DFT results

When GeBr4 in I-42m (at 6 GPa) is calculated with DFT (LDA), the hole mass (harmonic mean over directions) is 0.964 m_e.

When ordered In0.6Ga0.4N in I-4m2, no. 119 is calculated with DFT (r2SCAN), the hole mass (harmonic mean over directions) is 0.146 m_e.

We ran DFT (PBEsol) on AlNa3F6 in I4/mmm, no. 139 (at 15 gigapascals) (remark: doubtful) and found that its hole mass (harmonic mean over directions) is 4.744 m_e.

When TlPbBr3 in Cmcm is calculated with DFT (PBEsol), the hole mass (harmonic mean over directions) is 0.651 m_e, the shear modulus (Hill average) is 6.36 GPa, the Young's modulus (Hill average) is 17.46 GPa, the Poisson's ratio (Hill average) is 0.371 and the longitudinal speed of sound in a polycrystal is 2.196 km/s.

We ran r²SCAN-L on ordered Ga0.5Al0.5BN2 in R3m, no. 160 and found that its hole mass (harmonic mean over directions) is 0.660 m_e.

When C12H6Se6 in C2/c, no. 15 is calculated with vdW-DF3-opt1 (remark: doubtful), the hole mass (harmonic mean over directions) is 3.613 m_e.

When tetragonal WO3 in P4/ncc, no. 130 is calculated with DFT (PBEsol) (remark: doubtful: the cell's symmetry or starting geometry may have kept it from a lower structure), the hole mass (harmonic mean over directions) is 1.600 m_e and the median energy of the optical transitions is 4.289 eV.

When MoLiKO4 in I-4, no. 82 is calculated with DFT (r2SCAN) (remark: doubtful), the hole mass (harmonic mean over directions) is 5.433 m_e.

We ran rVV10 on a two-dimensional crystal of InScTe3 in Cmc21, no. 36 (N = 2 layers) and found that its hole mass (harmonic mean over directions) is 0.216 m_e.

When KLuTe2 in R-3m is calculated with PBEsol+SOC, the hole mass (harmonic mean over directions) is 0.240 m_e.

When GaLiSe2 in P3m1, no. 156 is calculated with DFT (r2SCAN), the hole mass (harmonic mean over directions) is 0.627 m_e.

When AlSc2N3 in Cm, no. 8 is calculated with DFT (r2SCAN), the hole mass (harmonic mean over directions) is 0.438 m_e.

We ran r²SCAN+D3(BJ) on ordered Sc2Se1.5Te1.5 in R-3m, no. 166 (+1.5% isotropic strain within the (0001) plane) and found that its hole mass (harmonic mean over directions) is 0.348 m_e, its energy relative to the unstrained cell is 3.750 meV/atom and its mean in-plane stress, positive in tension is 1.534 GPa.

When ordered Ba1.5Sr0.5SnTe3 in Cm, no. 8 is calculated with DFT (PBEsol) (remark: doubtful), the hole mass (harmonic mean over directions) is 0.478 m_e.

When VLi3O4 in P2/c, no. 13 (uniaxial [010] strain of -2%) is calculated with DFT (LDA), the hole mass (harmonic mean over directions) is 1.399 m_e.

We ran DFT (LDA) on Ca5P8 in C2/m, no. 12 ((001) in-plane biaxial strain of +2%, no out-of-plane cell relaxation) and found that its hole mass (harmonic mean over directions) is 0.663 m_e.